Simulation summary

At the r2SCAN meta-GGA level, PdAuZn6 in P4/mmm shows a unit cell volume of 114.6 Å³ and a number of atoms in the cell of 8.
According to r2SCAN meta-GGA, Hf5Zr4C in P-3m1 has a unit cell volume (Z = 1) of 210.9 Å³ and a volume per atom of 21.09 Å³.